Calculated properties

[r2SCAN+rVV10] MgTiF6 (magnesium fluorotitanate) (R-3, no. 148): cell volume V (hexagonal axes) = 295.0 Å³, number of atoms in the cell = 24, volume per atom = 12.29 Å³
[PET-OMAD-S (machine-learned potential)] Sr3Au2Mg2P4 (P-3m1): cell volume V = 248.4 Å³, number of atoms in the cell = 11
[GFN1-xTB (tight binding)] 1T-niobium disulphide (P-3m1, no. 164): cell volume V (Z = 1) = 45.95 Å³
[DFT-r2SCAN] Ag2CdGeS4 (I-42m, no. 121): cell volume V = 368.2 Å³, number of atoms in the cell = 16
[rSCAN] niobium molybdenum nitride (Nb3MoN4) (P-6m2, no. 187): cell volume V (8 atoms) = 83.71 Å³
[DFT-PBEsol] B27 titanium monosilicide: cell volume V = 116.0 Å³, number of atoms in the cell = 8
[r2SCAN+D3(BJ)] NbF5 (niobium(V) fluoride) (I4/m, no. 87): cell volume V (Z = 2) = 164.1 Å³, volume per atom = 13.68 Å³
[DFT (LDA)] Rb4Br2IClF4 (Amm2, no. 38): cell volume V (24 atoms) = 591.6 Å³, volume per atom = 24.65 Å³